First-principles data

HfTa4Mn5 in P4/mmm; r²SCAN (remark: metallic, and in good metals electrons carry most of the heat); bulk-to-shear modulus ratio 2.02; vl 5.35 km s⁻¹; transverse elastic wave velocity vt 2.92 km s⁻¹; mean acoustic wave velocity 3.26 km s⁻¹; Debye temperature 399 K; κ_min 1.1 W/(m·K)
InGa7Sb8 in F-43m, In_i diffusion, ion charge: 3, path: the easiest; r2SCAN+rVV10 on a learned potential's paths; diffusion barrier 0.74 eV
LaInWO6 in P-31c; r²SCAN; maximum polar-mode LO frequency ωLO 702 cm-1
In2SnSe in I-42d, free holes; r2SCAN with spin–orbit coupling (remark: The undoped crystal's own electrons and holes change the coefficient by 10 μV/K or more up to 10¹⁹ per cm³ at 300 K, up to 10²⁰ at 600 K and up to 10²⁰ at 900 K, and the second set's often at heavier doping and lower temperature too. Those values, of which some even have their sign reversed, hang on the gap, and on giving electrons and holes the same relaxation time. r2SCAN can close a real gap); Seebeck coefficient (1e+18 cm⁻³ doping, 300 K) -36 μV K⁻¹; Seebeck coefficient (1e+19 cm⁻³ doping, 300 K) 141 μV K⁻¹; Seebeck coefficient (1e+20 cm⁻³ doping, 300 K) 126 μV K⁻¹; Seebeck coefficient (1e+21 cm⁻³ doping, 300 K) 68 μV K⁻¹
Pd5B2 in C2/c; r²SCAN; Vzz(B) 0.55 ×10²¹ V/m²; electric field gradient asymmetry η at the boron nucleus 0.48; magnitude of CQ(B) 0.541 MHz; highest NQR transition frequency for B 0.281 MHz
HfZrO4 (HZO) in Pc, substitutional Y impurity at the Zr site (Y_Zr), alloy with ordered site occupancy; r²SCAN; (−/0) charge transition level above the VBM 0.02 eV
CaMnRhGe2 in I-4m2; r²SCAN; magnitude of CQ(Ge) 27.9 MHz; highest NQR transition frequency for Ge 4.38 MHz
Ba4Ag2Zn in I4/mmm; r²SCAN; unscreened intraband plasma energy 3.79 eV; minimum Drude plasma frequency over polarization directions 3.70 eV; position of the lowest plasmon resonance 8.21 eV; Q_LSP (−ε′/ε″) at 633 nm 0.16; solar absorptivity of the opaque material 45 %; luminous transmittance T_lum for a 10 nm thin film 52 %
Pb3Sn2S4Se in R3m, +1.6% biaxial strain parallel to (0001); LAK; calculated band gap Eg 0.39 eV
melt-quenched amorphous Al40O60 (at.%), substitutional Ag impurity at the Al site (Ag_Al), avg. over sites; HSE06 (remark: this method failed its lab check; a learned potential made the glass; the carrier often lies away from the defect); (0/+) charge transition level above the VBM 0.83 eV; (0/+) charge transition level below the CBM 4.63 eV
Y6OsI10 in P-1; r2SCAN+rVV10; mean atoms-in-molecules (AIM) basin volume for Y 16.9 Å^3; mean atoms-in-molecules (AIM) basin volume for Os 40.0 Å^3; mean atoms-in-molecules (AIM) basin volume for I 48.3 Å^3
CeMgInBr6 in P-31c; r2SCAN+U; net magnetization 0.11 μ_B/atom
SrCaSi in Pnma; r2SCAN+rVV10; shear modulus 26 GPa; E 63 GPa
In2GaAl3As6 in C222; r²SCAN; lowest zone-centre optic mode frequency (negative when imaginary) 62.71 cm-1; directionally averaged lattice thermal conductivity κL at 300 K 21.23 W/(m·K); directionally averaged lattice thermal conductivity at 300 K without isotope scattering 21.33 W/(m·K)
BaMoO3 (110) on a SiGe (110) substrate; r2SCAN+rVV10; minimum distance across the interface d_min 1.70 Å; interfacial dipole shift -1.41 eV
La4YMg3 in P4/mmm; r²SCAN; bulk resistivity times mean free path along the axis where the product is largest 156 ×10⁻¹⁶ Ω m²
alpha-SnS in Pnma, Sn on S's site; r2SCAN+rVV10 with HSE06 band edges (remark: further charges may be stable); zero-phonon line (ZPL) for hole capture at q = -1 0.66 eV; reorganization energy for hole capture by the q = -1 defect 0.22 eV; mean phonon energy Eph for capture of a hole by the -1 charge state 19 meV; lower-bound Huang-Rhys factor for capture of a hole by the defect with charge -1 11.5; classical hole capture barrier (q = -1) 0.22 eV; free-to-bound emission peak (radiative hole capture, initial q = -1) 0.44 eV
Li2MgSn in F-43m; r²SCAN; volume 19.5 A^3/atom
LaRhGa6 in P4/mmm, neutral Ar interstitial, 32-atom cell, from the pure elements; PET-MAD-S 1.6 (machine-learned potential); energy of formation 5.77 eV
YZrNb2Ge2 in P4mm; PET-MAD-S 1.6 (machine-learned potential); volume 20.1 A^3/atom
Fm-3m TaN(100) on Pnma YScO3(100); r2SCAN+rVV10 (remark: this method failed a lab check: work of separation); work of separation (WoS) 2.42 J/m²
Zr3Rh2PdIn2Al in Amm2; r²SCAN; Vzz(Rh) 16.0 ×10²¹ V/m²; electric field gradient asymmetry η at the rhodium nucleus 0.47; Vzz(Pd) 7.98 ×10²¹ V/m²; electric field gradient asymmetry η at the palladium nucleus 0.06; magnitude of CQ(Pd) 127 MHz; highest NQR transition frequency for Pd 38.2 MHz
NbN (niobium mononitride) in I4_1md; r²SCAN (remark: signs depend on the cell's orientation); piezoelectric modulus d15 -0.3 pC/N; piezoelectric modulus d31 1.3 pC/N; piezoelectric modulus d33 -3.2 pC/N
SrMg6Cu2 in P4/mmm; r²SCAN; ΔEf -0.03 eV per atom
RbNpO4 in P21/c; r²SCAN; DOS effective mass md* of the conduction band 30 mₑ; effective density of states in the conduction band at 300 K 4.1e+21 cm^-3; energy distance from the lowest conduction band to the next 0.00 eV; hole effective mass 2.4 mₑ; density of states effective mass of holes 2.9 mₑ; valence band effective density of states Nv at 300 K 1.2e+20 cm^-3
TiSnO4 in Cmmm; r²SCAN; ε∞ 5.24; wavenumber of the lowest optical phonon at the Γ point -104 cm-1; highest zone-centre vibrational frequency including the LO shift 805 cm-1
Li3AuZn in C2/c; r²SCAN; average Li-site bond length (12 nearest neighbors) 2.770 Å
Tl4InF5 in I4; r²SCAN; volume 20.5 A^3/atom
DyVO3 in Pnma; r2SCAN+U; ΔEf -3.32 eV per atom
MgGaMoO4 in Imma, at 600 K; r2SCAN+U; lattice thermal conductivity along the a axis within a single 100 nm grain 7.9 W/(m·K); phonon thermal conductivity in the b direction inside one 100 nm grain 8.5 W/(m·K); lattice thermal conductivity along the c axis within a single 100 nm grain 7.3 W/(m·K)
orthorhombic perovskite zinc metagermanate; r2SCAN shifted to the HSE06 gap; E_onset (direct absorption, α = 1/μm) 4.59 eV; calculated optical absorption onset relative to Eg 0.62 eV; E_onset (direct absorption, α = 10/μm) 5.16 eV; 589 nm absorption coefficient due to k-conserving transitions 0.00 per μm; ideal solar cell efficiency for a 0.5 μm thick absorber with direct absorption only 0.0 %
Ti2WAl in P4/mmm; HSE06; volume 16.0 A^3/atom